Simulation summary

Compound  Symmetry  Theory  Density ρ [g/cm^3]
LaScSb  P4/nmm  r2SCAN+rVV10  5.96